{"compound": "GeW7Si16O48", "space_group": "C2", "method": "r2SCAN+U", "volume of the conventional unit cell (Z = 2) [Å³]": 1745, "volume per atom [Å³]": 12.12}
{"compound": "InScAu2Si2", "space_group": "P-6m2", "method": "OFR2", "volume of the conventional unit cell (Z = 1) [Å³]": 108.5}
{"compound": "CaMg3GeN4", "space_group": "Cm", "method": "r²SCAN", "volume of the conventional unit cell [Å³]": 229.9, "number of atoms in the cell": 18, "volume per atom [Å³]": 12.77}
{"compound": "Be(OH)2", "space_group": "P212121", "method": "r2SCAN+D3", "volume of the conventional unit cell (20 atoms) [Å³]": 145.0}
{"compound": "Cu4IrNiAl6", "space_group": "P4mm", "method": "r2SCAN+rVV10", "volume of the conventional unit cell (Z = 1) [Å³]": 152.5}
{"compound": "NbSbO5", "space_group": "C2/c", "method": "r2SCAN+rVV10", "volume of the conventional unit cell [Å³]": 340.2, "number of atoms in the cell": 28}
{"compound": "Ta5Ni", "space_group": "P4/mmm", "method": "PBEsol", "volume of the conventional unit cell [Å³]": 98.86, "number of formula units Z": 1}
{"compound": "SrPtNi", "space_group": "Imma", "method": "HSE06", "volume of the conventional unit cell [Å³]": 220.0, "number of atoms in the cell": 12}
{"compound": "WRh2", "space_group": "Immm", "method": "PET-OMat-S (machine-learned potential)", "volume of the conventional unit cell (Z = 2) [Å³]": 87.90}
{"compound": "LaAgO2", "space_group": "R-3m", "method": "r2SCANh", "volume of the conventional unit cell (hexagonal axes) [Å³]": 188.3, "number of formula units Z": 3}
{"compound": "AgI", "space_group": "P-3m1", "method": "HSE06+D3", "volume of the conventional unit cell [Å³]": 122.9, "number of formula units Z": 2}
{"compound": "MgIr2Ga2", "space_group": "P4/mbm", "method": "r²SCAN", "volume of the conventional unit cell [Å³]": 150.8, "number of atoms in the cell": 10}
{"compound": "WNi3", "space_group": "Pm-3n", "method": "SevenNet-l3i5 (machine-learned potential)", "volume of the conventional unit cell [Å³]": 98.89, "number of formula units Z": 2}
{"compound": "LiMnF3", "space_group": "Pccn", "method": "PBE", "volume of the conventional unit cell (Z = 8) [Å³]": 473.5, "volume per atom [Å³]": 11.84}
{"compound": "SrAu5", "space_group": "P6/mmm", "method": "LDA", "volume of the conventional unit cell (6 atoms) [Å³]": 121.0}
{"compound": "ordered Cs0.5Rb1.5Te0.25Se0.75", "space_group": "Fmm2", "method": "PBEsol", "volume of the conventional unit cell [Å³]": 2177, "number of atoms in the cell": 48}
{"compound": "Mg3ZnSi4N8", "space_group": "P1", "method": "MACE-MPA-0+D3(BJ) (machine-learned potential)", "volume of the conventional unit cell [Å³]": 168.7, "number of formula units Z": 1}
{"compound": "Na2HfTeO6", "space_group": "R-3", "method": "r2SCAN+rVV10", "volume of the conventional unit cell (hexagonal axes, Z = 3) [Å³]": 353.1}
{"compound": "LaNiC2", "space_group": "Amm2", "method": "PBE", "volume of the conventional unit cell (8 atoms) [Å³]": 112.1, "volume per atom [Å³]": 14.01}
{"compound": "Tl2Fe2Mo2O13", "space_group": "P312", "method": "r²SCAN", "volume of the conventional unit cell [Å³]": 283.1, "number of atoms in the cell": 19}
{"compound": "Mg2TiO4", "space_group": "P4122", "method": "r²SCAN", "volume of the conventional unit cell [Å³]": 299.9, "number of formula units Z": 4, "volume per atom [Å³]": 10.71}
{"compound": "ordered Cs0.5Rb0.5NaCdO2", "space_group": "C2", "method": "PET-OMat-S (machine-learned potential)", "volume of the conventional unit cell (20 atoms) [Å³]": 389.0, "volume per atom [Å³]": 19.45}
{"compound": "ZrSc2Pt3Zn3", "space_group": "Amm2", "method": "HSE12", "volume of the conventional unit cell (Z = 2) [Å³]": 312.9}
{"compound": "BaWO4", "space_group": "I4_1/amd", "method": "PBEsol", "volume of the conventional unit cell (24 atoms) [Å³]": 454.8}